DFT results

With r2SCAN+rVV10, we obtain for Mo(110) (Im3̄m) on Hf₂Si(211) (I4/mcm) a work of separation of 4.90 J/m^2, a minimum distance across the interface d_min of 2.48 Å and a ΔΦ (Mo relative to Hf₂Si) of 0.38 eV.